Crystal	Symmetry	System	experiment	Theory	Remark	Result
monoclinic AlGaTe3	Cc, #9	-	-	first-order quasi-harmonic phonons in HSE06 (with r2SCAN's k-mesh correction)	-	HSE06 bulk modulus (Reuss average) at 300 K 23.4 GPa; coefficient of linear thermal expansion α_L at 300 K, averaged over directions (HSE06 hybrid functional) 10.3 10⁻⁶/K; mode-averaged Gruneisen parameter ⟨γ⟩ from HSE06 at T = 300 K 0.62; constant-pressure heat capacity C_p at 300 K (HSE06) 118.5 J/(mol K); isochoric temperature derivative of pressure at 300 K from the HSE06 hybrid functional 0.75 MPa/K; quasi-harmonic atomic volume at 300 K (HSE06) 32.59 Å³ per atom
Ba31O30(OH)Br	P1	-	-	r2SCAN, quasi-harmonic to first order, at constant pressure, with the electrons' part, if any	-	C_p(300 K) from r2SCAN 1517 J/(mol K)
orthorhombic NbZr	Pmmn, #59	-	Nb0.5Zr0.5 (alloy, Im-3m): Sommerfeld coefficient = 8.5 mJ/(mol K²) (polycrystal, arc-melted, annealed at 1000 C)	r2SCAN	-	energy above the convex hull 65 meV/atom; E_coh per atom 6.00 eV/atom; density of states at the Fermi level 1.30 per eV per atom; band-structure Sommerfeld coefficient γ_band 6.16 mJ/(mol K²); density ρ 7.41 g/cm^3
VPd3	P63/mmc	+1.5% biaxial strain in the (0001) plane, other dimensions held	-	PBEsol+DMFT	-	Sommerfeld coefficient γ 32.580 mJ/(mol K²)
cubic Ga3IrY	Pm-3m, #221	-	-	r2SCAN	-	energy above the convex hull 42 meV/atom; E_coh per atom 4.69 eV/atom; density of states at the Fermi level 0.40 per eV per atom; band-structure Sommerfeld coefficient γ_band 4.70 mJ/(mol K²); density ρ 9.38 g/cm^3; energy of formation including the spin-orbit interaction -0.734 eV/atom
trigonal AgO6SbW	P-31c, #163	-	-	r2SCAN	-	isochoric heat capacity C_V at T = 50 K 43.2 J/(mol K); isochoric heat capacity C_V at T = 100 K 79.2 J/(mol K); isochoric heat capacity C_V at T = 200 K 135.0 J/(mol K); isochoric heat capacity C_V at T = 298 K 169.2 J/(mol K); isochoric heat capacity C_V at T = 600 K 207.0 J/(mol K); isochoric heat capacity C_V at T = 1000 K 217.8 J/(mol K)
TiCoGeSi	Pmn21	(100) surface, 7.6 Å film	-	PBEsol+DMFT	-	Sommerfeld coefficient γ 9.340 mJ/(mol K²)
Ta3Cr	Pm-3n	-	-	PBEsol+DMFT	-	Sommerfeld coefficient γ 28.344 mJ/(mol K²)
La5CoGe2	Pnma	-	-	r2SCAN	-	energy above the convex hull 0.0 meV/atom; E_coh per atom 4.62 eV/atom; density of states at the Fermi level 0.40 per eV per atom; band-structure Sommerfeld coefficient γ_band 7.52 mJ/(mol K²); density ρ 6.56 g/cm^3
L12 Co3V(311) surface	-	film 4.2 angstroms in thickness	-	PBEsol+DMFT	-	Sommerfeld coefficient γ 26.656 mJ/(mol K²)
orthorhombic Mo8Nb3W(001) surface	Immm, #71	film 4.7 angstroms in thickness	-	PBEsol+DMFT	-	Sommerfeld coefficient γ 78.50 mJ/(mol K²)
monoclinic Ge2Rb2S5	C2/c, #15	-	-	r2SCAN+rVV10	-	isochoric heat capacity C_V at T = 50 K 81.9 J/(mol K); isochoric heat capacity C_V at T = 100 K 135.9 J/(mol K); isochoric heat capacity C_V at T = 200 K 185.4 J/(mol K); isochoric heat capacity C_V at T = 298 K 203.4 J/(mol K); isochoric heat capacity C_V at T = 600 K 218.7 J/(mol K); isochoric heat capacity C_V at T = 1000 K 222.3 J/(mol K)
monoclinic Hf2N2Ti	C2/m, #12	-	-	PBEsol+DMFT	-	Sommerfeld coefficient γ 5.150 mJ/(mol K²)
monoclinic AlCu2La2	C2/c, #15	-	-	r2SCAN, quasi-harmonic to first order, at constant pressure, with the electrons' part, if any	-	C_p(300 K) from r2SCAN 125.5 J/(mol K)
orthorhombic BaMo2O4	Cmcm, #63	-	-	PBEsol+DMFT	-	Sommerfeld coefficient γ 6.398 mJ/(mol K²)
CsCl-type CuPd	-	-	-	r2SCAN	-	isochoric heat capacity C_V at T = 50 K 15.4 J/(mol K); isochoric heat capacity C_V at T = 100 K 33.4 J/(mol K); isochoric heat capacity C_V at T = 200 K 44.6 J/(mol K); isochoric heat capacity C_V at T = 298 K 47.4 J/(mol K); isochoric heat capacity C_V at T = 600 K 49.2 J/(mol K); isochoric heat capacity C_V at T = 1000 K 49.6 J/(mol K)
tetragonal Cu2SmSn2	P4/nmm, #129	-	-	r2SCAN	4f levels left out	energy above the convex hull 4 meV/atom; density of states at the Fermi level 0.31 per eV per atom; band-structure Sommerfeld coefficient γ_band 3.65 mJ/(mol K²); density ρ 8.32 g/cm^3; energy of formation including the spin-orbit interaction -0.425 eV/atom
rhombohedral iron diboride (FeB2)	R-3m, #166	-	-	PBEsol+DMFT	-	Sommerfeld coefficient γ 5.160 mJ/(mol K²)
Y2Hf2N3	C2/m	-	-	r2SCAN	-	energy above the convex hull 45 meV/atom; E_coh per atom 6.72 eV/atom; density of states at the Fermi level 0.29 per eV per atom; band-structure Sommerfeld coefficient γ_band 4.83 mJ/(mol K²); density ρ 9.03 g/cm^3; energy of formation including the spin-orbit interaction -1.670 eV/atom
tetragonal Co5Ni4Ti	P4/mmm, #123	-	-	PBEsol+DMFT	-	Sommerfeld coefficient γ 266.7 mJ/(mol K²)
monoclinic FeInY	C2/m, #12	under an applied pressure of 6 GPa	-	PBEsol+DMFT	-	Sommerfeld coefficient γ 14.028 mJ/(mol K²)
CrB-type nickel monoboride (NiB)	-	-	heat capacity = 34.63 J/(mol K) (298.15 K), standard entropy = 30.1 J/(mol K) (298 K)	PBEsol	-	lowest zone-center optical phonon frequency (negative if imaginary) 206.3 cm^-1; mean linear thermal expansivity at 300 K 8.481 10⁻⁶/K; overall Grueneisen parameter (T = 300 K) 1.808; heat capacity C_p at 300 K 37.88 J/(mol K); S at 298.15 K 34.46 J/(mol K)
tetragonal AsCaGe	P4/nmm, #129	-	-	r2SCAN	-	energy above the convex hull 111 meV/atom; E_coh per atom 3.70 eV/atom; density of states at the Fermi level 0.26 per eV per atom; band-structure Sommerfeld coefficient γ_band 1.83 mJ/(mol K²); density ρ 4.28 g/cm^3
Co3Si	P63/mmc	+3% uniaxial strain along [0001]	-	PBEsol+DMFT	-	Sommerfeld coefficient γ 20.604 mJ/(mol K²)